DFT results

Compound  Symmetry  Method  Remark  Net magnetic moment [μB/formula unit]
Fe5Co2S8  P-42m, No. 111  r2SCAN  -  4.00
GaCo3Y4  Pmm2, No. 25  r2SCAN  -  1.86
Mn3Ge  Pm-3m  HSE06  other calculations of this phase find no net moment  9.43
MgCo2Sn  Fm-3m  r2SCAN  -  0.00
MgBe2(PO4)2  P-3  r2SCAN  -  0.00
rock-salt CdS  -  HSE06  -  0.00
MnSn2  I4/mcm  TASK  other calculations of this phase find no net moment  3.10
Mg5Ba5Li4K6H30  I-4, No. 82  r2SCAN  -  0.00